Task: estimate the DFT (r2SCAN) result for CsHoK₂O₈P₂ [P3̄m1].
Answer: high-frequency relative permittivity 2.69, phonon contribution to the static permittivity 5.76, index of refraction (n) 1.64, optical birefringence 0.019, reflectivity below the band gap 0.059 and high-frequency polarizability α∞ 18.9 Å³ per formula unit

Task: estimate the r2SCAN+U result for MnO₃Te [Pnma].
Answer: formation energy per atom -1.55 eV atom⁻¹